We ran r2SCAN+rVV10 on BaPdAs2 [Pmma] and found that its magnetic moment per atom is 0.00 Bohr magnetons per atom. We ran GGA-PBEsol on La3PtCd5 [P-62m] and found that its magnetic moment per atom is 0.00 Bohr magnetons per atom. We ran r2SCAN+rVV10 on Rb2AgIrBr6 [P-3m1] and found that its magnetic moment per atom is 0.00 Bohr magnetons per atom. When LiPS2 [Cc] is calculated with r²SCAN, the magnetic moment per atom is 0.00 Bohr magnetons per atom. When NaSc(CN2)2 [Pbcn] is calculated with r²SCAN, the magnetic moment per atom is 0.00 Bohr magnetons per atom. We ran HSE06+D3 on gamma-PdCl2 [P21/c] and found that its magnetic moment per atom is 0.00 Bohr magnetons per atom. When ZnGeF6 [Fdd2] is calculated with HSE, the magnetic moment per atom is 0.00 Bohr magnetons per atom. When NaMgAs [F-43m] is calculated with r2SCAN+rVV10, the magnetic moment per atom is 0.00 Bohr magnetons per atom. When MgIn2Br4 [Fd-3m] is calculated with GGA-PBE, the magnetic moment per atom is 0.00 Bohr magnetons per atom. We ran rev-vdW-DF2 on (NO2)H3F4 [P1] and found that its magnetic moment per atom is 0.00 Bohr magnetons per atom. When calcium phosphide [Pnma] is calculated with r²SCAN, the magnetic moment per atom is 0.00 Bohr magnetons per atom. When CaIn3P3 [P3m1] is calculated with r²SCAN, the magnetic moment per atom is 0.00 Bohr magnetons per atom.